First-principles data

Crystal	Space group	Method	Unit cell volume (Z = 8) [Å³]
Ag₂Sc₂SF₆	#227	r²SCAN	1358